First-principles data

At the HSE06 level, a nitrogen–gallium divacancy in hexagonal GaN shows a total magnetization for charge state q = +1 of 1 μB, a total magnetization for charge state q = 0 of 0 μB, a total magnetization for charge state q = -1 of 1 μB and a total magnetization for charge state q = -2 of 0 μB.